Compound	Symmetry	Method	Remark	Result
Pt2AgGa2	P4/mbm	r²SCAN	-	volume of the unit cell (10 atoms) 157.5 Å³
B2 PtAl	Pm-3m	GGA-PBEsol	-	volume of the conventional unit cell 28.58 Å³; number of formula units Z 1
wurtzite MgS	P63mc	r²SCAN	-	cell volume 90.72 Å³; number of atoms in the cell 4
TiSn3S4Te2Se2	Cm	PET-OMat-S (machine-learned potential)	-	conventional cell volume (Z = 2) 657.5 Å³
CsHfO2F	P4/mmm	r2SCAN+rVV10	-	volume of the conventional unit cell (Z = 1) 76.50 Å³; volume per atom 15.30 Å³
Ho3Co11B4	P6/mmm	r²SCAN	-	volume of the unit cell 209.7 Å³; number of formula units Z 1
Ag4SbBi	F-43m	TM	-	unit cell volume 490.7 Å³; number of formula units Z 4
double perovskite barium holmium niobate	-	r²SCAN	-	cell volume 601.6 Å³; number of atoms in the cell 40
Sn2GePb5	Amm2	r²SCAN	-	unit cell volume (Z = 2) 604.4 Å³
MgInGaO4	R3m	r²SCAN	-	unit-cell volume (hexagonal axes, Z = 3) 243.8 Å³
Ga3AlAs2Sb2	Pmm2	PET-OMat-S (machine-learned potential)	-	unit cell volume 214.7 Å³; number of formula units Z 1
L11 PdPt	-	GGA-PBEsol	-	unit cell volume (hexagonal axes, Z = 3) 88.34 Å³
BaUAu4Si4	P4/mmm	GGA-PBE	-	volume of the unit cell (10 atoms) 200.8 Å³
RbYP2O7	P21/c	r²SCAN	-	unit cell volume (44 atoms) 711.9 Å³
B2 HfRu	Pm-3m	r²SCAN	-	unit cell volume (Z = 1) 33.58 Å³
PtN4Cl4	I4/m	r2SCAN+D4	-	unit cell volume (Z = 2) 455.9 Å³
C6H17AsN2O5	P-1	r2SCAN+D3(BJ)	doubtful: the cell isn't fully relaxed	unit cell volume (62 atoms) 500.4 Å³
Gd2Mg3Tl3	Cmmm	r²SCAN	-	cell volume (16 atoms) 402.6 Å³
AuNi4In	Cmmm	PET-OMat-S (machine-learned potential)	-	cell volume 161.1 Å³; number of formula units Z 2
CdGa2SiO6	P-6m2	GGA-PBEsol	-	cell volume V (10 atoms) 116.4 Å³
PbGe	F-43m	GGA-PBE	-	unit cell volume 267.0 Å³; number of formula units Z 4
Au2Ga	P63/mmc	GGA-PBEsol	-	volume of the unit cell 100.2 Å³; number of formula units Z 2
Al2In3P4Sb	R3m	GGA-PBEsol	-	unit cell volume (hexagonal axes) 746.2 Å³; number of formula units Z 3
La4BiSbO4	Cmmm	r2SCAN+D3(BJ)	-	unit cell volume 459.5 Å³; number of formula units Z 2; volume per atom 22.98 Å³